First-principles data

YMgNi2Ge2 (space group P-3m1) was studied in r2SCAN, where its modulus of rigidity equals 60.9 GPa, its modulus of elasticity equals 155 GPa, its Poisson ratio equals 0.27, its ρ equals 6.38 g/cm³, its bulk modulus equals 110 GPa and its elastic anisotropy (universal index) equals 0.64.